First-principles data

| Crystal | Symmetry | Case | Method | Remark | Result |
|---|---|---|---|---|---|
| C | Fd-3m | O on C's site next to a vacancy of C | HSE | another spin is within 0.1 eV | net spin moment (charge -1) 3 μB; net spin moment (charge -2) 2 μB |
| 2H-tungsten(IV) sulfide | P63/mmc | interstitial H complexed with a Cl-on-S substitution | HSE | - | net spin moment (charge +2) 0 μB; net spin moment (charge 0) 0 μB; net spin moment (charge -1) 1 μB |
| zinc-blende CdTe | F-43m | interstitial H next to interstitial H | HSE | - | net spin moment (charge 0) 0 μB |
| 2H-MoS2 | P63/mmc | Se on S's site next to a vacancy of S | HSE | Se_S–v_S(-1) has its parts in two layers | net spin moment (charge -1) 1 μB |
| wurtzite AlN | P63mc | As on N's site | HSE | As_N can rearrange into a lower defect | net spin moment (charge +3) 1 μB; net spin moment (charge +1) 1 μB; net spin moment (charge 0) 0 μB |
| bixbyite diindium trioxide | Ia-3 | interstitial F complexed with interstitial F | HSE | F_i–F_i(0) can rearrange into a lower defect; F_i–F_i can rearrange into a lower defect | net spin moment (charge 0) 2 μB |
| diamond-cubic Ge | Fd-3m | Si on Ge's site next to interstitial F | HSE | - | net spin moment (charge +1) 0 μB; net spin moment (charge -1) 0 μB |
| β-gallium sesquioxide | - | C-on-O substitution complexed with a Be-on-Ga substitution | HSE | - | net spin moment (charge +3) 0 μB; net spin moment (charge +1) 0 μB; net spin moment (charge -1) 0 μB; net spin moment (charge -2) 1 μB |
| alpha-quartz SiO2 | P3221 | F on O's site next to Zr on Si's site | HSE | - | net spin moment (charge +1) 0 μB; net spin moment (charge -1) 0 μB |
| rutile germanium(IV) oxide | P42/mnm | Si-on-Ge substitution complexed with an Al-on-Ge substitution | HSE | - | net spin moment (charge 0) 1 μB; net spin moment (charge -1) 0 μB |
| zinc monoxide | - | In-on-Zn substitution complexed with an Al-on-Zn substitution | HSE | - | net spin moment (charge +2) 0 μB |
| HfZrO4 | Pc | Si on Hf's site next to a vacancy of Zr, an ordered alloy | HSE | the host may rearrange around Si_Hf–v_Zr(-1); Si_Hf–v_Zr can rearrange into a lower defect | net spin moment (charge -1) 1 μB |
| HfO2 | Pca21 | Ta on Hf's site next to interstitial H | HSE | some electrons of Ta_Hf–H_i(-6) may be the host's own; Ta_Hf–H_i(-6) may not be converged | net spin moment (charge -6) 0 μB |
| hexagonal La2O3 | P-3m1 | vacancy of La next to a vacancy of O | HSE | the host may rearrange around v_La–v_O(+1) | net spin moment (charge +1) 0 μB |